Within r2SCAN+rVV10, Ba3Ge2Te6 (space group I4/mmm) is found to have a small-sphere absorption in water over the 400–700 nm range of 11 μm²/μm³ and a small-sphere absorption in water over the 700–1350 nm range of 11 μm²/μm³. Sr2NiRh3Sb4 (space group P-4m2) was studied in r²SCAN, where its small-sphere absorption in water over the 400–700 nm range equals 30 μm²/μm³ and its small-sphere absorption in water over the 700–1350 nm range equals 7.6 μm²/μm³. Within r²SCAN, ZrNi4Ir (space group F-43m) is found to have a small-sphere absorption in water over the 400–700 nm range of 13 μm²/μm³ and a small-sphere absorption in water over the 700–1350 nm range of 3.9 μm²/μm³. Within r²SCAN, VB (space group Pnma) is found to have a small-sphere absorption in water over the 400–700 nm range of 12 μm²/μm³ and a small-sphere absorption in water over the 700–1350 nm range of 4.5 μm²/μm³.